First-principles data

Crystal; Symmetry; Theory; Field gradient Vzz (Cs) [×10²¹ V/m²]; Field gradient's asymmetry (Cs); Quadrupole coupling size (Cs) [MHz]; Highest NQR line (Cs) [MHz]; Field gradient Vzz (Fe) [×10²¹ V/m²]; Field gradient's asymmetry (Fe)
Cs2FeF5; No. 123; r2SCAN+U; 7.88; 0.57; 0.653; 0.135; 7.36; 0.00